crystal & symmetry & case & functional & result \\
\hline
Ag2Ba2SbAs & P-6m2 & - & r²SCAN+rVV10 & bulk/shear modulus ratio 1.57; speed of sound (longitudinal) 3.74 km s⁻¹; transverse sound velocity 2.19 km s⁻¹; average sound velocity 2.43 km s⁻¹; ΘD 235 K; minimum phonon thermal conductivity 0.48 W/mK \\
Sc4In2O & I4/mmm & (001) surface, 7.5 Å film & SevenNet-0 (machine-learned potential) & surface energy σ 0.6 J/m2 \\